CsHgBe2F8 (C2/m) | r²SCAN | mean spins with what they induce (Hg): 1 μB
trigonal barium manganese molybdenum oxide (Ba3Mn2MoO9) (P-3m1, no. 164) | r²SCAN | mean spins with what they induce (Mn): 3.99 μB
RaMnN2 (Cmce) | r²SCAN | mean spins with what they induce (Mn): 2.37 μB
NiMnI4 (R-3m) | r2SCAN+U+rVV10 | mean spins with what they induce (Ni): 2 μB | mean spins with what they induce (Mn): 5 μB
Bi2MnCrO6 (P1) | r2SCAN+U | mean spins with what they induce (Mn): 4 μB | mean spins with what they induce (Cr): 3 μB
V2Fe (I4/mmm) | r²SCAN (remark: The state that began with all its spins parallel has reversed spins on V, and lies 12 meV per spin above this order in r2SCAN, which is far less than spins in those directions do in the model. So its spins don't follow the model, and none of these values can be relied on) | mean spins with what they induce (V): 1.37 μB | mean spins with what they induce (Fe): 2.02 μB
cubic ScCoRuIn intermetallic (F-43m, no. 216) | r²SCAN | mean spins with what they induce (Co): 0.80 μB
SrRuO4F (C2/m) | r²SCAN | mean spins with what they induce (Ru): 1 μB
orthorhombic MoCuTeO6 (P21212, no. 18) | r2SCAN+U+rVV10 | mean spins with what they induce (Cu): 1 μB
cubic barium magnesium rhodium oxide (Ba2MgRhO6) (Fm-3m, no. 225) | r²SCAN | mean spins with what they induce (Rh): 2.84 μB
trigonal KGdSe2O8 (P-3m1, no. 164) | r²SCAN | mean spins with what they induce (Gd): 7 μB
monoclinic radium gadolinium silver sulfide (RaGdAgS3) (C2/m, no. 12) | r2SCAN+rVV10 | mean spins with what they induce (Gd): 7 μB
trigonal RhZnTeO6 (P-31c, no. 163) | r²SCAN | mean spins with what they induce (Rh): 1 μB
monoclinic FeMnSi2O6 (C2/c, no. 15) | r2SCAN+U | mean spins with what they induce (Mn): 5 μB | mean spins with what they induce (Fe): 4 μB
Tl2CoGeO6 (R3) | r2SCAN+U | mean spins with what they induce (Co): 3 μB
infinite-layer CuCaO2 | r²SCAN | mean spins with what they induce (Cu): 0.56 μB